Computed values

L12 scandium trialuminide in Pm-3m, cell parameters taken from ScGa3
functional: r2SCAN
resistivity at 300 K: 6.1 μΩ cm

rhombohedral barium titanate, at 5 GPa
functional: GW (G₀W₀@LDA)
theoretical band gap: 3.53 eV
observed: BaTiO3 (P4mm) at ambient pressure: band gap 3.4 eV

SnSiO4 in Cmmm
functional: PBEsol
hole mass (harmonic mean over directions): 1.376 m_e
shear modulus (Hill average): 129.1 GPa
Young's modulus (Hill average): 328.5 GPa
Poisson's ratio (Hill average): 0.273
longitudinal speed of sound in a polycrystal: 8.383 km/s

Li2MgSi (lithium magnesium silicide) in Fm-3m
functional: r2SCAN
resistivity at 300 K: 23.9 μΩ cm

LiFeF3 in P213
functional: PBEsol
remark: doubtful
theoretical widest gap near the Fermi level: 1.245 eV

SrHgO2 in R-3m
functional: PBEsol
remark: without LO-TO splitting
highest zone-center phonon: 650 cm-1

ordered Mg0.5Zn0.5Se in P6_3mc
functional: rVV10
hole mass (harmonic mean over directions): 0.309 m_e

KSn2Cl5 (potassium tin chloride) in I4/mcm
functional: HSE06
theoretical least direct gap: 3.84 eV